Computed values

Mn(OH)F in P-3m1; r²SCAN+U+rVV10; mass per unit volume 3.66 g/cm³; signed distance to the hull of all other phases (positive above) 75 meV per atom